[optB88-vdW] CsCl-type CaTl in Pm-3m: cell volume V = 57.63 Å³, number of atoms in the cell = 2
[r2SCAN] CuLa2Rh3Si4 in P-4m2: cell volume V = 175.6 Å³, number of formula units Z = 1
[PBE] Cu2Gd in P6/mmm: cell volume V = 56.97 Å³, number of atoms in the cell = 3
[SevenNet-0+D3(BJ) (machine-learned potential)] B2NP in Cm: cell volume V = 73.41 Å³, number of formula units Z = 2
[r²SCAN+rVV10] β-P4Ru: cell volume V = 232.7 Å³, number of atoms in the cell = 15, volume per atom = 15.51 Å³
[HSE06] K2NiF4-type F4Rb2Zn: cell volume V (Z = 2) = 239.8 Å³, volume per atom = 17.13 Å³
[EAM (force field)] Pd4Au2Ag3 in C2/m: cell volume V (Z = 2) = 284.9 Å³
[r2SCAN] V2Ru2Ge in I4/mmm: cell volume V (10 atoms) = 133.2 Å³, volume per atom = 13.32 Å³
[HSE06] Al2BGaP4 in R3m: cell volume V (hexagonal axes, 24 atoms) = 438.0 Å³, volume per atom = 18.25 Å³
[GFN1-xTB (tight binding)] InGa5As2N8 in P-42m: cell volume V (16 atoms) = 221.1 Å³
[HSE06] spinel Sn3N4 in Fd-3m: cell volume V (Z = 8) = 728.6 Å³
[HSE06] CCaFe in P4/nmm: cell volume V (Z = 2) = 96.62 Å³, volume per atom = 16.10 Å³
[PBEsol] Cd2MgSe4Zn in P1: cell volume V = 418.5 Å³, number of formula units Z = 2
[r2SCAN] Hf4La3N8 in R-3m: cell volume V (hexagonal axes) = 665.5 Å³, number of atoms in the cell = 45
[PBEsol] HfTi5N6 in P2/m: cell volume V (Z = 1) = 116.2 Å³, volume per atom = 9.684 Å³
[r2SCAN] rutile-type F2Pd in P42/mnm: cell volume V (6 atoms) = 80.86 Å³
[MACE-MPA-0 (machine-learned potential)] AgAuO2 in Cmcm: cell volume V (16 atoms) = 254.0 Å³
[AM05] As4Hg2PbSn in I-42m: cell volume V = 468.3 Å³, number of atoms in the cell = 16, volume per atom = 29.27 Å³
[PBE] Au3La in P4/mmm: cell volume V (4 atoms) = 91.76 Å³, volume per atom = 22.94 Å³
[MACE-MPA-0 (machine-learned potential)] MnNb2 in I4/mcm: cell volume V = 195.8 Å³, number of formula units Z = 4
[r2SCAN] CuO6Ra2W in I4/mmm: cell volume V = 284.2 Å³, number of formula units Z = 2
[r2SCAN] HfN2Th in I41/amd: cell volume V (Z = 4) = 231.4 Å³
[PBEsol] CdLa2MnO6 in R-3: cell volume V (hexagonal axes) = 380.3 Å³, number of atoms in the cell = 30
[PBEsol] Au2CoSn in Fm-3m: cell volume V (Z = 4) = 266.2 Å³, volume per atom = 16.64 Å³